DFT results

With HSE06 with spin-orbit coupling where it matters, at 300 K, we obtain for CsInTe2 [I-4m2] (carriers: both) a density of states effective mass for electrons mde with the HSE06 hybrid functional of 0.18 m_0 and a HSE06 density-of-states hole mass mdh of 0.95 m_0.
Calculations on Pt3Te2 [R32] (+1.5% isotropic strain within the (11-20) plane) with HSE06 yield a DOS within ~0.2 eV of EF of 0.254 states/eV per atom.